Simulation summary

silicon carbide (SiC) (P-6m2) by PBE -> conventional cell volume (Z = 2) 44.46 Å³
NiAg3 (Pm-3m) by r²SCAN -> conventional cell volume 62.09 Å³, number of atoms in the cell 4
BaSr2Bi2O6 (I4/mmm) by r²SCAN -> conventional cell volume 404.5 Å³, number of formula units Z 2, volume per atom 18.39 Å³
MoIn4 (Im-3m) by r²SCAN+rVV10 -> conventional cell volume 253.7 Å³, number of formula units Z 2
MnPt5 (Cmmm) by SOGGA -> conventional cell volume (Z = 2) 174.1 Å³
Na3Fe6O10 (Pna21) by r²SCAN+U -> conventional cell volume 1050 Å³, number of formula units Z 4
Cs2TiCl4Br2 (Imm2) by PBEsol -> conventional cell volume 554.6 Å³, number of formula units Z 2
Y3NbO7 (Cmcm) by HSE06 -> conventional cell volume (44 atoms) 571.3 Å³
Mg4PdZn2 (R-3m) by r²SCAN -> conventional cell volume (hexagonal axes, 21 atoms) 387.7 Å³
HfZrS4 (Pmmn) by PBE -> conventional cell volume 247.9 Å³, number of formula units Z 2
NiMo2 (I4/mmm) by PBEsol -> conventional cell volume (Z = 2) 83.32 Å³, volume per atom 13.89 Å³
CoNi4Fe3 (I4/mmm) by MACE-MPA-0 (machine-learned potential) -> conventional cell volume (Z = 2) 180.9 Å³
ordered In0.5Ga0.25Al0.25As (Pmm2) by MACE-MPA-0 (machine-learned potential) -> conventional cell volume 212.5 Å³, number of atoms in the cell 8, volume per atom 26.56 Å³
Y3FeSn (Pm-3m) by BLYP -> conventional cell volume 140.1 Å³, number of formula units Z 1
TaPd3 (Pmmn) by EAM (force field) -> conventional cell volume (Z = 2) 126.4 Å³
BaLaCuO4 (I4mm) by PBEsol -> conventional cell volume 191.4 Å³, number of formula units Z 2